zinc-blende InP by PBEsol+D3 -> unit cell volume 203.5 Å³, number of formula units Z 4
SrPb5Te6 (C2/m) by HSE06 -> unit cell volume 843.8 Å³, number of formula units Z 2, volume per atom 35.16 Å³